First-principles data

| crystal | theory | remark | result |
|---|---|---|---|
| TaB on top of c-BN (110) | r2SCAN with HSE06 band edges | this method failed its lab check | electron barrier 3.16 eV; hole barrier 2.62 eV |
| Ni (111) coating on Ta3N5 (110) | r2SCAN+rVV10 with HSE06 band edges | - | electron barrier 0.42 eV |
| film of a-Si0.7Ti0.3O2 on GaN | r2SCAN with hybrid band edges | a learned potential made the glass; this method failed a lab check: barrier for electrons | electron barrier 1.641 eV |
| Al3Sc (111) coating on K-terminated KMgF3 (001) | r2SCAN+rVV10 with HSE06 band edges | the interface didn't stay intact | electron barrier 3.33 eV |
| Zr2InN (10-10) on Ag3PS4 (010) | r2SCAN+rVV10 with HSE06 band edges | this method failed a lab check: a barrier's change between two metals on one substrate | electron barrier 1.30 eV; hole barrier 0.998 eV |
| tetragonal MoO2 (101) on Cu3TaS4 (110) | r2SCAN+rVV10 with HSE06 band edges | this method failed a lab check: a barrier's change between two metals on one substrate | electron barrier 1.26 eV; hole barrier 1.59 eV |
| Cu2SnTe3 (010) on InN (11-20) | r2SCAN+rVV10 with HSE06 band edges | this method failed a lab check: a barrier's change between two metals on one substrate | electron barrier -0.713 eV; hole barrier 1.40 eV |
| Lu5Si3 on top of 6H-SiC (0001) | r2SCAN with HSE06 band edges | this method failed its lab check | electron barrier 1.17 eV; hole barrier 1.74 eV |
| film of a-Sc0.8Si0.2O1.6 on Ge | r2SCAN with hybrid band edges | a learned potential made the glass; this method failed its lab check | electron barrier 3.012 eV; hole barrier 2.857 eV |
| R-3m PdCoO2(0001) on I41/amd LuPO4(110) | r2SCAN+rVV10 with HSE06 band edges | this method failed a lab check: a barrier's change between two metals on one substrate | electron barrier 4.21 eV; hole barrier 4.08 eV |
| ScNiGa2 on AlGaAs2(001) | r2SCAN with HSE06 band edges | this method failed its lab check | electron barrier 0.57 eV; hole barrier 1.17 eV |
| Li on ZnTe(001) | r2SCAN with HSE06 band edges | this method failed a lab check: a barrier's change between two contacts on one III–V crystal; this method failed a lab check: a barrier's change between two nitrides or other such compounds on Si or Ge | electron barrier -0.0482 eV; hole barrier 2.01 eV |